{"formula": "Ba3Si4", "sg": "#136", "xc": "r2SCAN + SOC", "remark": "The undoped crystal's own electrons and holes change the coefficient by 10 μV/K or more up to 10¹⁹ per cm³ at 300 K, up to 10²⁰ at 600 K and up to 10²¹ at 900 K, and the second set's often at heavier doping and lower temperature too. Those values, of which some even have their sign reversed, hang on the gap, and on giving electrons and holes the same relaxation time. r2SCAN usually makes a gap too narrow. HSE06 gives these bands a gap of 0.33 eV", "intrinsic conductivity per unit relaxation time (σ/τ) at T = 300 K [×10¹⁸ per Ω m s]": 0.36, "intrinsic conductivity per unit relaxation time (σ/τ) at T = 600 K [×10¹⁸ per Ω m s]": 2.3, "intrinsic conductivity per unit relaxation time (σ/τ) at T = 900 K [×10¹⁸ per Ω m s]": 5.7}
{"formula": "RuSbP", "sg": "#31", "xc": "HSE06 + SOC", "intrinsic conductivity per unit relaxation time (σ/τ) at T = 300 K [×10¹⁸ per Ω m s]": 1.5e-05, "intrinsic conductivity per unit relaxation time (σ/τ) at T = 600 K [×10¹⁸ per Ω m s]": 0.017, "intrinsic conductivity per unit relaxation time (σ/τ) at T = 900 K [×10¹⁸ per Ω m s]": 0.24}
{"formula": "YGaTe3", "sg": "Ama2", "xc": "r2SCAN + SOC", "remark": "The undoped crystal's own electrons and holes change the coefficient by 10 μV/K or more up to 10¹⁸ per cm³ at 600 K and up to 10¹⁹ at 900 K, and the second set's often at heavier doping and lower temperature too. Those values hang on the gap, and on giving electrons and holes the same relaxation time. r2SCAN usually makes a gap too narrow. HSE06 gives these bands a gap of 0.84 eV", "intrinsic conductivity per unit relaxation time (σ/τ) at T = 300 K [×10¹⁸ per Ω m s]": 6.4e-05, "intrinsic conductivity per unit relaxation time (σ/τ) at T = 600 K [×10¹⁸ per Ω m s]": 0.023, "intrinsic conductivity per unit relaxation time (σ/τ) at T = 900 K [×10¹⁸ per Ω m s]": 0.21}
{"formula": "CaP2", "sg": "#14", "xc": "HSE06 + SOC", "conductivity-to-relaxation-time ratio (undoped, most conductive direction, 900 K) [×10¹⁸ per Ω m s]": 0.00090, "undoped conductivity-to-relaxation-time ratio in the second most conductive principal direction at 900 K [×10¹⁸ per Ω m s]": 0.00046, "relaxation-time-normalized conductivity at 900 K (undoped, third-highest principal value) [×10¹⁸ per Ω m s]": 0.00038}
{"formula": "Sn4Te3Se", "sg": "#65", "xc": "r2SCAN + SOC", "remark": "The undoped crystal's own electrons and holes change the coefficient by 10 μV/K or more up to 10¹⁹ per cm³ at 300 K, up to 10¹⁹ at 600 K and up to 10²⁰ at 900 K, and the second set's often at heavier doping and lower temperature too. Those values, of which some even have their sign reversed, hang on the overlap, and on giving electrons and holes the same relaxation time. r2SCAN can close a real gap. HSE06 gives these bands no gap", "intrinsic conductivity per unit relaxation time (σ/τ) at T = 300 K [×10¹⁸ per Ω m s]": 2.8, "intrinsic conductivity per unit relaxation time (σ/τ) at T = 600 K [×10¹⁸ per Ω m s]": 5.2, "intrinsic conductivity per unit relaxation time (σ/τ) at T = 900 K [×10¹⁸ per Ω m s]": 10}
{"formula": "GaCuTeSe", "sg": "#9", "xc": "r2SCAN + SOC", "remark": "The undoped crystal's own electrons and holes change the coefficient by 10 μV/K or more up to 10¹⁹ per cm³ at 900 K, and the second set's often at heavier doping and lower temperature too. Those values hang on the gap, and on giving electrons and holes the same relaxation time. r2SCAN usually makes a gap too narrow. HSE06 gives these bands a gap of 1.26 eV", "relaxation-time-normalized conductivity at 300 K (undoped, third-highest principal value) [×10¹⁸ per Ω m s]": 6e-06, "relaxation-time-normalized conductivity at 600 K (undoped, third-highest principal value) [×10¹⁸ per Ω m s]": 0.0071, "relaxation-time-normalized conductivity at 900 K (undoped, third-highest principal value) [×10¹⁸ per Ω m s]": 0.094}
{"formula": "Mo2Sr3N6", "sg": "#44", "xc": "r2SCAN + SOC", "remark": "The undoped crystal's own electrons and holes change the coefficient by 10 μV/K or more up to 10¹⁸ per cm³ at 900 K, and the second set's often at heavier doping and lower temperature too. Those values hang on the gap, and on giving electrons and holes the same relaxation time. r2SCAN usually makes a gap too narrow. HSE06 gives these bands a gap of 2.00 eV", "intrinsic conductivity per unit relaxation time (σ/τ) at T = 900 K [×10¹⁸ per Ω m s]": 0.0022}
{"formula": "PbCuY", "sg": "#186", "xc": "r2SCAN + SOC", "remark": "The undoped crystal's own electrons and holes change the coefficient by 10 μV/K or more up to 10²⁰ per cm³ at 300 K, up to 10²⁰ at 600 K and up to 10²¹ at 900 K, and the second set's often at heavier doping and lower temperature too. Those values, of which some even have their sign reversed, hang on the overlap, and on giving electrons and holes the same relaxation time. r2SCAN can close a real gap. HSE06 gives these bands no gap", "intrinsic conductivity per unit relaxation time (σ/τ) at T = 300 K [×10¹⁸ per Ω m s]": 65, "intrinsic conductivity per unit relaxation time (σ/τ) at T = 600 K [×10¹⁸ per Ω m s]": 65, "intrinsic conductivity per unit relaxation time (σ/τ) at T = 900 K [×10¹⁸ per Ω m s]": 66}